compound, symmetry, method, unit cell volume (20 atoms) [Å³]
Ce3Ni2B2N3, I4/mmm, r2SCAN, 256.5